## HfTiNbN₃ [P3m1, no. 156]
PBEsol results
volume of the conventional unit cell: 62.39 Å³
number of atoms in the cell: 6

## Pr₂PdHfO₇ [Imma, no. 74]
r²SCAN results
volume of the unit cell (44 atoms): 591.8 Å³
volume per atom: 13.45 Å³